Computed values

According to r²SCAN, Ca2Pt4AuGe3 in P-4m2 has an average Bader charge of Ca of 1.47 e, an average Bader charge of Pt of -0.92 e, an average Bader charge of Au of -0.41 e and an average Bader charge of Ge of 0.38 e.